Formula & Symmetry & Method & Mass density [g cm⁻³] & Decomposition energy (negative if stable) [meV/atom] & Crystal binding energy relative to isolated atoms [eV atom⁻¹] & Total density of states (TDOS) at E$_F$ [per eV per atom] \\
\hline
Sc$_2$CuAl$_3$ & R$\bar{3}$m, #166 & r²SCAN & 3.81 & -7 & 4.31 & 0.66 \\